Simulation summary

When MnNi7As2 [I4/mmm, no. 139] is calculated with DFT-r2SCAN, the bulk modulus B0 is 169 GPa.